* titanium cobalt nickel silicide Ti2CoNiSi2 (space group Pmc21, No. 26): MACE-MPA-0 (machine-learned potential) volume of the conventional unit cell (12 atoms) 158.1 Å³
* AsLi2PPb (space group P4mm, No. 99): DFT (PBEsol) unit-cell volume (Z = 1) 104.7 Å³, volume per atom 20.94 Å³
* tantalum trisulfide (space group P-1, No. 2): vdW-DF3-opt2 unit-cell volume 299.7 Å³, number of atoms in the cell 16
* lutetium indium bismuth telluride LuIn2BiTe4 (space group P2/m, No. 10): r2SCAN meta-GGA unit cell volume (Z = 1) 270.1 Å³, volume per atom 33.77 Å³
* MoAl intermetallic (space group Cmmm, No. 65): r2SCAN meta-GGA unit cell volume 60.47 Å³, number of atoms in the cell 4
* antifluorite Na2Se (space group Fm-3m): PET-OMAD-S (machine-learned potential) unit cell volume 312.1 Å³, number of atoms in the cell 12
* HfSnSe3S (space group Cm): r²SCAN+D3(BJ) unit cell volume (24 atoms) 606.3 Å³, volume per atom 25.26 Å³
* tantalum gallium carbide Ta3GaC (space group Cmcm, No. 63): r2SCAN meta-GGA volume of the conventional unit cell 291.6 Å³, number of formula units Z 4
* Au4Ag5Sn3 intermetallic (space group P3m1, No. 156): DFT (PBEsol) unit cell volume 222.4 Å³, number of formula units Z 1
* MnFeNi4Cu2N2 (space group I4/mmm): HSE06 hybrid DFT (remark: not the ground state; doubtful) unit cell volume (Z = 2) 223.8 Å³, volume per atom 11.19 Å³
* SSeW (space group P3m1, No. 156): rev-vdW-DF2 unit cell volume 233.6 Å³, number of atoms in the cell 12
* w-boron nitride (space group P63mc, No. 186): AM05 conventional cell volume (4 atoms) 23.50 Å³
* AuO3Se (space group P21/m, No. 11): DFT (PBEsol) cell volume V 269.0 Å³, number of atoms in the cell 20
* scandium copper phosphide ScCu4P2 (space group P42/mnm, No. 136): r2SCAN meta-GGA unit cell volume 185.2 Å³, number of formula units Z 2, volume per atom 13.23 Å³
* LaSc2Ga2 (space group I4/mmm): DFT (PBEsol) volume of the unit cell 233.5 Å³, number of atoms in the cell 10
* Fe3PtPd2 intermetallic (space group Pmmm, No. 47): DFT (PBEsol) cell volume V (6 atoms) 79.69 Å³, volume per atom 13.28 Å³